Within HSE06, on r2SCAN's cells, antifluorite dipotassium oxide is found to have a rate of change of the HSE06 band gap with pressure of 123.7 meV per GPa.
Within HSE06, on r2SCAN+rVV10's cells, potassium sodium telluride (KNaTe) (Pnma) is found to have a rate of change of the HSE06 band gap with pressure of 165.8 meV per GPa.